Simulation summary

CdSnS$_{2}$ [P4mm, tetragonal]
functional: rVV10
volume of the conventional unit cell (Z = 1): 102.6 Å³

AlCrRh$_{4}$Ga$_{2}$ [P4/mmm, tetragonal]
functional: SevenNet-l3i5 (machine-learned potential)
unit cell volume (Z = 1): 111.4 Å³

Bi$_{2}$O$_{2}$(BO$_{3}$) [Cmc2$_{1}$, orthorhombic]
functional: r2SCAN+rVV10
unit cell volume (32 atoms): 401.9 Å³

Hf$_{2}$MoO$_{6}$ [P-1, triclinic]
functional: r2SCAN+U
volume of the conventional unit cell: 100.6 Å³
number of atoms in the cell: 9